Calculated properties

* monoclinic zirconium dioxide, F_i-Si_Zr associate: PBE0 (remark: some electrons of Si_Zr–F_i(-3) may be the host's own; Si_Zr–F_i can rearrange into a lower defect; some electrons of Si_Zr(-2) may be the host's own; F_i can rearrange into a lower defect) complex binding energy for Si_Zr′′ + F_i′ -> (Si_Zr–F_i)′′′ (positive means attraction) 0.10 eV